DFT results

hybrid DFT (HSE06) gives NbYO₄ (P2/c) a conventional cell volume (12 atoms) of 145.8 Å³.

rev-vdW-DF2 gives HgCdSn2Sb4 (I-4) a conventional cell volume of 585.9 Å³ and a number of atoms in the cell of 16.

DFT (PBEsol) gives Pb₂La₂SO₃Cl₂ (Pm) a conventional cell volume of 231.9 Å³, a number of formula units Z of 1 and a volume per atom of 23.19 Å³.

DFT (r2SCAN) gives Cd₃BeMg₂Se₆ (P3m1) a conventional cell volume (12 atoms) of 312.8 Å³.